Computed values

| Formula | Symmetry | System | Functional | Remark | Result |
|---|---|---|---|---|---|
| Ba3SnHf2O9 | P4/mmm, tetragonal | at 1.5 GPa | TPSS | - | hole mass (harmonic mean over directions) 1.301 m_e |
| AgAlTe2 | P42/m | - | r2SCAN | - | hole mass (harmonic mean over directions) 0.640 m_e |
| SrPdCl6 | R-3 | - | LDA | - | hole mass (harmonic mean over directions) 2.141 m_e; shear modulus (Hill average) 10.90 GPa; Young's modulus (Hill average) 30.10 GPa; elastic constant C11 62.28 GPa; elastic constant C12 35.21 GPa |
| Ga2B4As3Sb3 | P3m1, trigonal | - | PBEsol+D3 | doubtful: the gap is so narrow that the bands may be inverted | hole mass (harmonic mean over directions) 0.179 m_e |
| Ca2Cl3F | Pmn21, orthorhombic | - | PBEsol | - | hole mass (harmonic mean over directions) 2.297 m_e; shear modulus (Hill average) 18.22 GPa; Young's modulus (Hill average) 45.67 GPa; highest zone-centre vibration of the computed cell 345.5 cm⁻¹; Poisson's ratio (Hill average) 0.253; longitudinal speed of sound in a polycrystal 4.480 km/s |
| ScInS2 | P63/mmc | -0.5% biaxial strain in the (10-10) plane | MGGAC | - | hole mass (harmonic mean over directions) 0.325 m_e |
| TiSnPtS6 | R3, rhombohedral | - | rVV10 | - | hole mass (harmonic mean over directions) 0.954 m_e |
| K2Ag2TiSe4 | C222, orthorhombic | - | rSCAN | - | hole mass (harmonic mean over directions) 0.699 m_e; median energy of the optical transitions 4.720 eV |
| Au2ZnCl4 | I-4, tetragonal | - | r2SCAN | - | hole mass (harmonic mean over directions) 2.561 m_e; highest zone-centre vibration of the computed cell 277.1 cm⁻¹ |
| C18H16N4O2 | P-1, triclinic | at 6 GPa | GLLB-SC | - | hole mass (harmonic mean over directions) 2.869 m_e |
| AuBiO2 | P63/mmc, hexagonal | - | LDA | doubtful: the gap is so narrow that the bands may be inverted | hole mass (harmonic mean over directions) 1.438 m_e |
| NaAlPb2O6 | R3 | - | LDA | doubtful | hole mass (harmonic mean over directions) 3.266 m_e |